First-principles data

r²SCAN+rVV10 run on Bi3PS3 [P21/m] finished: volume of the conventional unit cell = 370.9 Å³, number of atoms in the cell = 14, volume per atom = 26.49 Å³
r2SCAN run on cesium nickel arsenide (Cs₄NiAs₂) [R-3m, No. 166] finished: volume of the conventional unit cell (hexagonal axes, 21 atoms) = 931.6 Å³
PET-OMat-S (machine-learned potential) run on Li2MgSi [F-43m] finished: volume of the conventional unit cell = 257.2 Å³, number of atoms in the cell = 16
r2SCAN run on PbSiO₄ [F-43m, No. 216] finished: volume of the conventional unit cell = 586.4 Å³, number of atoms in the cell = 24